[DFT-r2SCAN] Ba3Pt2Sn4 (C2/m, #12): shear modulus G = 16.7 GPa, elastic modulus = 45.0 GPa, Poisson's ratio σ = 0.35, ρ_calc = 7.62 g/cm³, modulus of hydrostatic compression = 47.4 GPa, universal anisotropy index A^U = 1.7